First-principles data

Calculations on Zn2Mg2CsP3 (#47) with r²SCAN yield a nearest neighbours (Zn–P) of 2.40 Å, a nearest neighbours (Mg–P) of 2.51 Å and a nearest neighbours (Cs–P) of 3.81 Å.